Simulation summary

MgRh4Sc2Y (R-3m) by r²SCAN -> mean atoms-in-molecules (AIM) basin volume for Y 13.4 Å^3, mean atoms-in-molecules (AIM) basin volume for Sc 10.3 Å^3, mean atoms-in-molecules (AIM) basin volume for Mg 5.4 Å^3, mean atoms-in-molecules (AIM) basin volume for Rh 24.0 Å^3
HfO12Tl2U3 (R-3m) by r²SCAN -> mean atoms-in-molecules (AIM) basin volume for Tl 37.5 Å^3, mean atoms-in-molecules (AIM) basin volume for U 14.3 Å^3, mean atoms-in-molecules (AIM) basin volume for Hf 10.1 Å^3, mean atoms-in-molecules (AIM) basin volume for O 16.7 Å^3
C11H16BrClNOPt (P-1) by r²SCAN+rVV10 -> mean atoms-in-molecules (AIM) basin volume for N 11.5 Å^3, mean atoms-in-molecules (AIM) basin volume for H 6.5 Å^3, mean atoms-in-molecules (AIM) basin volume for Pt 19.9 Å^3, mean atoms-in-molecules (AIM) basin volume for C 9.4 Å^3, mean atoms-in-molecules (AIM) basin volume for O 13.7 Å^3, mean atoms-in-molecules (AIM) basin volume for Br 36.6 Å^3
Cl2K5NbO4 (Amm2) by r²SCAN -> mean atoms-in-molecules (AIM) basin volume for K 20.9 Å^3, mean atoms-in-molecules (AIM) basin volume for Nb 12.4 Å^3, mean atoms-in-molecules (AIM) basin volume for O 21.2 Å^3, mean atoms-in-molecules (AIM) basin volume for Cl 35.0 Å^3
Al2GaTi (P4/mmm) by r²SCAN -> mean atoms-in-molecules (AIM) basin volume for Ti 11.9 Å^3, mean atoms-in-molecules (AIM) basin volume for Ga 20.4 Å^3, mean atoms-in-molecules (AIM) basin volume for Al 14.4 Å^3
C3Cr2S3V4 (C2/c) by r²SCAN -> mean atoms-in-molecules (AIM) basin volume for V 8.5 Å^3, mean atoms-in-molecules (AIM) basin volume for Cr 8.5 Å^3, mean atoms-in-molecules (AIM) basin volume for C 11.3 Å^3, mean atoms-in-molecules (AIM) basin volume for S 17.6 Å^3
BiGaOSc4 (Cmcm) by r²SCAN -> mean atoms-in-molecules (AIM) basin volume for Sc 12.7 Å^3, mean atoms-in-molecules (AIM) basin volume for Ga 35.6 Å^3, mean atoms-in-molecules (AIM) basin volume for Bi 39.9 Å^3, mean atoms-in-molecules (AIM) basin volume for O 12.4 Å^3
As2Na2Si (Ibam) by r²SCAN -> mean atoms-in-molecules (AIM) basin volume for Na 10.6 Å^3, mean atoms-in-molecules (AIM) basin volume for Si 13.5 Å^3, mean atoms-in-molecules (AIM) basin volume for As 42.3 Å^3
Mo14WZr (Cmmm) by r²SCAN -> mean atoms-in-molecules (AIM) basin volume for Zr 12.7 Å^3, mean atoms-in-molecules (AIM) basin volume for W 17.8 Å^3, mean atoms-in-molecules (AIM) basin volume for Mo 16.0 Å^3
CrGdS3 (Pnma) by r²SCAN -> mean atoms-in-molecules (AIM) basin volume for Gd 16.0 Å^3, mean atoms-in-molecules (AIM) basin volume for Cr 9.6 Å^3, mean atoms-in-molecules (AIM) basin volume for S 22.2 Å^3
BiMg2SbSr (P3m1) by r²SCAN+rVV10 -> mean atoms-in-molecules (AIM) basin volume for Sr 21.1 Å^3, mean atoms-in-molecules (AIM) basin volume for Mg 8.0 Å^3, mean atoms-in-molecules (AIM) basin volume for Bi 59.1 Å^3, mean atoms-in-molecules (AIM) basin volume for Sb 57.8 Å^3
AlGa7Sb8 (F-43m) by r²SCAN+rVV10 -> mean atoms-in-molecules (AIM) basin volume for Ga 20.6 Å^3, mean atoms-in-molecules (AIM) basin volume for Al 10.0 Å^3, mean atoms-in-molecules (AIM) basin volume for Sb 37.8 Å^3